According to DFT (r2SCAN), Zr<sub>15</sub>WO<sub>9</sub>N<sub>16</sub> in R3 has an α<sub>V</sub>/3 at 300 K (r2SCAN, full QHA) of 6.8 10⁻⁶/K and a proportion of the positive part of the thermal expansion coefficient α at 300 K cancelled by phonons with Grüneisen parameter γ < 0, from the r2SCAN functional of 0.00 %.
According to HSE06 + SOC, the In<sub>0.625</sub>Ga<sub>0.375</sub>As<sub>0.125</sub>P<sub>0.875</sub>/In<sub>0.3125</sub>Ga<sub>0.6875</sub>As<sub>0.9375</sub>P<sub>0.0625</sub> heterojunction, coherently strained to (001)-oriented In<sub>0.8125</sub>Ga<sub>0.1875</sub>P has a ΔE<sub>c</sub> (In<sub>0.3125</sub>Ga<sub>0.6875</sub>As<sub>0.9375</sub>P<sub>0.0625</sub> relative to In<sub>0.625</sub>Ga<sub>0.375</sub>As<sub>0.125</sub>P<sub>0.875</sub>) of -0.266 eV, a ΔE<sub>v</sub> (In<sub>0.625</sub>Ga<sub>0.375</sub>As<sub>0.125</sub>P<sub>0.875</sub> relative to In<sub>0.3125</sub>Ga<sub>0.6875</sub>As<sub>0.9375</sub>P<sub>0.0625</sub>) of -0.346 eV, a theoretical E<sub>g</sub>(In<sub>0.625</sub>Ga<sub>0.375</sub>As<sub>0.125</sub>P<sub>0.875</sub>) of 1.42 eV and a theoretical E<sub>g</sub>(In<sub>0.3125</sub>Ga<sub>0.6875</sub>As<sub>0.9375</sub>P<sub>0.0625</sub>) of 0.811 eV.
At the DFT (r2SCAN) level, LaCu<sub>4</sub>Al<sub>6</sub> in P-6m2 shows a formation enthalpy of -0.4 eV/atom.
At the PBEsol+DMFT level, MnFe<sub>2</sub>Al<sub>3</sub> in P4/mmm (pressurized to 4 GPa) shows a largest lasting magnetic moment of any d shell in the paramagnetic regime of 2.047 μB and a largest instantaneous d-electron local moment of 2.606 μB.
According to DFT (r2SCAN), Fe3Al in P4/mmm has a mean Bader atomic volume of iron of 13.6 Å^3 and a mean Bader atomic volume of aluminum of 8.0 Å^3.
According to DFT (r2SCAN), Sr2ScGaS5 in Cmc21 has a ⟨q<sub>Bader</sub>⟩(Sr) of 1.55 e, a ⟨q<sub>Bader</sub>⟩(Sc) of 1.88 e, a ⟨q<sub>Bader</sub>⟩(Ga) of 1.29 e and a ⟨q<sub>Bader</sub>⟩(S) of -1.25 e.
According to r2SCAN+rVV10, tetragonal Nb<sub>3</sub>Si<sub>2</sub>(100) on trigonal BaMg<sub>2</sub>P<sub>2</sub>(10-11) has a minimum interfacial distance of 2.45 angstrom and an interface dipole potential step ΔV of 1.20 eV.
According to r2SCAN+rVV10, NaSc6RuI12 in #146 (remark: the magnetic order is undecided) has a maximum local moment m<sub>max</sub> of 0.25 μB and a saturation magnetisation μ_0M_s of 0.00 T.